Computed values

formula; space group; method; volume of the conventional unit cell [Å³]; number of atoms in the cell
Ti₆O; P-31m, No. 162; r2SCAN-L; 106.7; 7